Computed values

Compound	Space group	Case	measured	Theory	Remark	Computed widest gap near the Fermi level [eV]
beta-Si3N4	P63/m	Se substituting for Si, 1 in 12	undoped Si3N4 (amorphous): band gap 5.0 eV (298 K)	GFN1-xTB (tight binding)	doubtful	1.977